First-principles data

Compound & Space group & Theory & Result \\
\hline
Ba2BiO3F & P4/nmm, #129 & HSE06 & cell volume (14 atoms) 282.9 Å³; volume per atom 20.21 Å³ \\
C8H11Br3Ti & P-1 & r²SCAN+rVV10 & cell volume 568.1 Å³; number of atoms in the cell 46 \\
K6TlP3 & P1, #1 & r²SCAN+rVV10 & cell volume 318.5 Å³; number of formula units Z 1 \\
MgZrPd2 & P63/mmc & HSE03 & cell volume 142.9 Å³; number of formula units Z 2 \\